Computed values

We ran HSE on Ta4RhSn [I422] and found that its conventional cell volume (12 atoms) is 217.2 Å³ and its volume per atom is 18.10 Å³. We ran r²SCAN on tetragonal Y₃HfPt₄PbBi₃ [P4̄m2] and found that its volume of the unit cell is 292.4 Å³, its number of atoms in the cell is 12 and its volume per atom is 24.37 Å³. When NiTi [P31m] is calculated with GGA-PBEsol, the cell volume is 234.8 Å³ and the number of formula units Z is 9. When monoclinic W₅Mo₇ [P2/m] is calculated with EAM (force field), the unit cell volume (12 atoms) is 189.8 Å³. When triclinic Na₂Fe₃O₆ [P1̄] is calculated with r²SCAN, the unit cell volume is 124.7 Å³ and the number of atoms in the cell is 11. When orthorhombic Ti₂Pt₃ [Cmcm] is calculated with r²SCAN, the unit cell volume is 311.8 Å³ and the number of formula units Z is 4. When LiCoPO4 [Cc] is calculated with r²SCAN+U, the conventional cell volume (Z = 4) is 336.0 Å³. When rhombohedral Mg₂Co₃Ga [R3̄m] is calculated with r²SCAN, the unit cell volume (hexagonal axes) is 250.7 Å³ and the number of formula units Z is 3. We ran GFN1-xTB (tight binding) on rhombohedral Al₇P₆Sb [R3m] and found that its unit cell volume (hexagonal axes, 42 atoms) is 918.8 Å³. When hexagonal La₁₂CoAuIn₄ [P6̄2m] is calculated with r²SCAN+rVV10, the cell volume is 554.9 Å³ and the number of formula units Z is 1. We ran r²SCAN on orthorhombic Cu₃Au₂Zn₆ [Imm2] and found that its unit cell volume is 314.2 Å³ and its number of atoms in the cell is 22. We ran GGA-PBEsol on orthorhombic La₄CoBiSb [Amm2] and found that its cell volume V (Z = 2) is 403.6 Å³. When orthorhombic CsCuNpS₃ [Cmcm] is calculated with r²SCAN, the volume of the unit cell is 637.7 Å³ and the number of formula units Z is 4. We ran GGA-PBEsol on YTiP2 [R-3m] and found that its volume of the unit cell (hexagonal axes) is 217.2 Å³, its number of atoms in the cell is 12 and its volume per atom is 18.10 Å³. When cubic perovskite RbVF₃ is calculated with MACE-MPA-0 (machine-learned potential), the volume of the unit cell (5 atoms) is 77.81 Å³. We ran r²SCAN+D3(BJ) on trigonal Mo₃S₅Se [P3m1] and found that its unit cell volume (9 atoms) is 163.9 Å³.